monoclinic Cr-Fe-Co compound Cr$_3$FeCo$_8$ [Cm, #8]; r2SCAN meta-GGA; cell volume (Z = 2): 244.4 Å³